compound; space group; functional; result
Ba2ScNbO6; Amm2; GGA-PBE; cell volume (Z = 2) 292.5 Å³
monoclinic Sr2BeSO6H2F2; No. 5; HSEsol; "cell volume 330.4 Å³; number of atoms in the cell 28"